Computed values

crystal & space group & functional & result \\
\hline
NiZr2 & C2/m & r2SCAN meta-GGA & elastic constant (C46) 2.9 GPa \\
CsYMgSe3 & P21/m & HSE06 hybrid DFT & theoretical least direct gap 3.20 eV; theoretical band gap with spin-orbit coupling 3.11 eV \\